Calculated properties

Within DFT (PBEsol), tetragonal La2Sc2BiSb (I4mm) is found to have a unit cell volume of 339.5 Å³, a number of formula units Z of 2 and a volume per atom of 28.29 Å³.

Within DFT (r2SCAN), Ho5Pt4 (Pnma) is found to have a unit cell volume of 806.0 Å³, a number of atoms in the cell of 36 and a volume per atom of 22.39 Å³.